Computed values

We ran r²SCAN+rVV10 on KTb<sub>2</sub>CuS<sub>4</sub> (space group Cmcm, no. 63) and found that its density is 5.05 g cm⁻³ and its energy above the convex hull of competing phases is -22 meV atom⁻¹.
When GeInSbSe (space group P3m1) is calculated with r²SCAN+D3(BJ), the density is 5.437 g cm⁻³, the nearest-neighbor distance averaged over all atoms is 2.631 Å, the length of lattice vector a is 4.075 Å, the c is 8.243 Å and the mean distance between the indium site and the 4 closest atoms is 2.642 Å.
We ran r²SCAN on TlCuTiTe<sub>3</sub> (space group P2<sub>1</sub>/m, no. 11) and found that its density is 6.93 g cm⁻³, its energy above the convex hull of competing phases is 5 meV atom⁻¹ and its crystal binding energy relative to isolated atoms is 3.47 eV per atom.
When amorphous Fe–Al–B alloy (64 at.% Fe, 17 at.% Al and 19 at.% B) is calculated with r²SCAN (remark: a learned potential made the glass), the density is 6.40 g cm⁻³.
We ran r²SCAN+rVV10 on BaBiBSe<sub>4</sub> (space group C2/m, no. 12) and found that its density is 5.70 g cm⁻³.
We ran r²SCAN+U+rVV10 on VWO<sub>4</sub> (space group Pbcn, no. 60) and found that its density is 7.84 g cm⁻³, its energy above the convex hull of competing phases is 47 meV atom⁻¹ and its density of states at the Fermi energy is 0.06 per eV per atom.
When SrAcMgAsO<sub>6</sub> (space group P4<sub>2</sub>/mmc, no. 131) is calculated with r²SCAN, the density is 7.15 g cm⁻³ and the crystal binding energy relative to isolated atoms is 5.49 eV per atom.
We ran r²SCAN on CaBe(CO<sub>3</sub>)<sub>2</sub> (space group Pc, no. 7) and found that its density is 2.29 g cm⁻³, its energy above the convex hull of competing phases is 28 meV atom⁻¹ and its crystal binding energy relative to isolated atoms is 6.01 eV per atom.
We ran r²SCAN on MnCuAu<sub>6</sub> (space group C2/m, no. 12) and found that its density is 16.3 g cm⁻³.
We ran r²SCAN on cubic calcium cobalt tungsten oxide (Ca₂CoWO₆) (space group No. 225) and found that its density is 5.887 g cm⁻³, its nearest-neighbor distance averaged over all atoms is 2.087 Å, its length of lattice vector a is 7.790 Å and its average bond length from Ca to its 12 closest atoms is 2.754 Å.
When amorphous Hf54Si24La11Ti11 oxide is calculated with r²SCAN+rVV10 (remark: a learned potential made the glass), the density is 6.64 g cm⁻³.
When Mg3CdSe4 (space group P-43m) is calculated with r²SCAN+rVV10, the density is 3.91 g cm⁻³, the energy above the convex hull of competing phases is 19 meV atom⁻¹ and the crystal binding energy relative to isolated atoms is 3.47 eV per atom.
When L12 HfPt3 (space group Pm-3m) (-0.75% biaxial strain in the (001) plane) is calculated with r²SCAN, the density is 19.87 g cm⁻³, the nearest-neighbor distance averaged over all atoms is 2.812 Å, the minimum distance from Hf to its nearest neighbors is 2.812 Å, the longest Hf–neighbour distance in the first coordination sphere is 2.833 Å and the out-of-plane strain ε<sub>⊥</sub> for the (001) orientation is 0.724 %.
When TaMoN<sub>2</sub> (space group P-6m2, no. 187) is calculated with r²SCAN, the density is 12.11 g cm⁻³, the energy above the convex hull of competing phases is 129 meV atom⁻¹, the crystal binding energy relative to isolated atoms is 6.59 eV per atom and the density of states at the Fermi energy is 0.46 per eV per atom.
We ran r²SCAN on ZrNb<sub>2</sub>C<sub>2</sub> (space group R3m, no. 160) and found that its density is 7.26 g cm⁻³, its crystal binding energy relative to isolated atoms is 7.45 eV per atom and its density of states at the Fermi energy is 0.443 per eV per atom.
When TaW<sub>7</sub> (space group P4/mmm, no. 123) is calculated with r²SCAN, the density is 18.95 g cm⁻³, the energy above the convex hull of competing phases is 0 meV atom⁻¹, the crystal binding energy relative to isolated atoms is 8.03 eV per atom and the density of states at the Fermi energy is 0.31 per eV per atom.
When KLuCu<sub>3</sub>Ni<sub>3</sub>(P<sub>2</sub>O<sub>7</sub>)<sub>4</sub> (space group P2, no. 3) is calculated with r²SCAN+U, the density is 4.32 g cm⁻³ and the energy above the convex hull of competing phases is 46 meV atom⁻¹.
We ran r²SCAN+rVV10 on a-GaSnO<sub>x</sub> (Ga:Sn = 89:11) (remark: a learned potential made the glass) and found that its density is 5.476 g cm⁻³, its E is 119.509 GPa, its average cation CN is 4.788, its average nearest-neighbor bond length is 1.916 Å and its ΔE<sub>form</sub> is -1.975 eV per atom.
We ran r²SCAN on LiPtPb4 (space group I4/mcm) and found that its density is 11.46 g cm⁻³, its energy above the convex hull of competing phases is 20 meV atom⁻¹, its crystal binding energy relative to isolated atoms is 3.32 eV per atom and its density of states at the Fermi energy is 0.38 per eV per atom.
We ran GGA-PBEsol on Ag6Zn7 (space group I4/mmm) and found that its density is 9.38 g cm⁻³, its energy above the convex hull of competing phases is 10 meV atom⁻¹ and its density of states at the Fermi energy is 0.25 per eV per atom.
We ran r²SCAN+rVV10 on a-Bi<sub>0.55</sub>Zr<sub>0.23</sub>Ta<sub>0.22</sub>O<sub>x</sub> (remark: a learned potential made the glass) and found that its density is 7.85 g cm⁻³.
When matlockite-type calcium hydride bromide is calculated with optB86b-vdW, the density is 3.49 g cm⁻³ and the energy above the convex hull of competing phases is -41 meV atom⁻¹. Experiment gives CaHBr (P4/nmm) a density of 3.38 g/cm³ (PbClF type, 298 K).
We ran r²SCAN on SrMg3In (space group P4/nmm) and found that its density is 3.30 g cm⁻³, its energy above the convex hull of competing phases is -4 meV atom⁻¹, its crystal binding energy relative to isolated atoms is 2.13 eV per atom and its density of states at the Fermi energy is 0.29 per eV per atom.
We ran GGA-PBEsol on TiInCl<sub>6</sub> (space group R-3, no. 148) and found that its density is 3.349 g cm⁻³, its nearest-neighbor distance averaged over all atoms is 2.392 Å, its length of lattice vector a is 6.186 Å, its c is 16.85 Å and its mean distance between the chlorine site and the 2 closest atoms is 2.486 Å.